## Na2SiTeO6 (R3), Cl substituting for O (4-fold site), 1 in 24
DFT-HSE06 results
calculated widest DOS gap near the Fermi level EF: 2.510 eV
calculated energy separation between the highest filled and lowest empty states: 1.212 eV
cell spin magnetic moment: 1 Bohr magnetons
largest local spin magnetic moment μ_spin: 0.158 Bohr magnetons

## Ga2Al9InP6Sb6 (#1), near configuration
DFT-HSE06 results
calculated widest DOS gap near the Fermi level EF: 1.019 eV
calculated energy separation between the highest filled and lowest empty states: 1.019 eV

## In5GaP4As2 (#115), Ge dopant on a P site (next to 4 In), 1-in-8 replacement
DFT-HSE06 results
calculated widest DOS gap near the Fermi level EF: 0.646 eV
calculated energy separation between the highest filled and lowest empty states: 0.000 eV

## AgNCO (#11), Ge dopant on a C site, 12.5% Ge doping
HSE06+D3(BJ) results
remark: doubtful: the cells may differ in a second way, such as a distortion that only some of them made, so their differences needn't come from the stated change
calculated widest DOS gap near the Fermi level EF: 3.236 eV
calculated energy separation between the highest filled and lowest empty states: 3.236 eV

## NaCuS (#194), neutral interstitial O atom, 24-atom host supercell
DFT-HSE06 results
calculated widest DOS gap near the Fermi level EF: 1.588 eV
calculated energy separation between the highest filled and lowest empty states: 1.588 eV

## Ga4Se3S (#12), P dopant on a S site, 1-in-4 replacement
TM results
remark: doubtful: the moment doesn't fit the electron count, so bands are partly filled on this k-mesh
calculated widest DOS gap near the Fermi level EF: 0.894 eV
calculated energy separation between the highest filled and lowest empty states: 0.000 eV

## SbSeCl (#166), Ge dopant on a Sb site, 1-in-8 replacement
HISS results
calculated widest DOS gap near the Fermi level EF: 0.539 eV
calculated energy separation between the highest filled and lowest empty states: 0.361 eV
cell spin magnetic moment: 1 Bohr magnetons
largest local spin magnetic moment μ_spin: 0.205 Bohr magnetons

## Cd8Se3Te5 (Cm), Hg substituting for Cd (site 5 of 5), 1 in 16
HSE12s results
calculated widest DOS gap near the Fermi level EF: 1.327 eV
calculated energy separation between the highest filled and lowest empty states: 1.327 eV